1. CdF6MoNa [P-31c, no. 163]: r2SCAN+U (remark: the magnetic order is undecided) magnetic moment 0.33 μB/atom
2. CHfPTi [P4/mmm, no. 123]: r²SCAN density of states within about 0.2 eV of the Fermi level 0.360 states/eV per atom, mean Fermi velocity 6.091 10⁵ m/s, shear modulus (Hill average) 123.6 GPa, Young's modulus (Hill average) 300.6 GPa, elastic constant C11 318.0 GPa, elastic constant C12 122.4 GPa
3. NaP2S6Sb [P21, no. 4]: r2SCAN+rVV10 volume 22.7 Å³/atom
4. ClKMoO5P [P4/nmm, no. 129]: r2SCAN+U volume 17.0 Å³/atom